| formula | space group | functional | result |
|---|---|---|---|
| VTa3Ba4O12 | Im-3m | r2SCAN+U | imaginary part of the dielectric constant due to interband transitions at 3 eV 0.47; imaginary part of the dielectric constant due to interband transitions at 5 eV 2.4 |
| CuNb3C | Cmcm | DFT-r2SCAN | imaginary part of the dielectric constant due to interband transitions at 0.5 eV 51; imaginary part of the dielectric constant due to interband transitions at 0.75 eV 42; imaginary part of the dielectric constant due to interband transitions at 1 eV 34; imaginary part of the dielectric constant due to interband transitions at 1.25 eV 33; imaginary part of the dielectric constant due to interband transitions at 1.5 eV 30; imaginary part of the dielectric constant due to interband transitions at 2 eV 25 |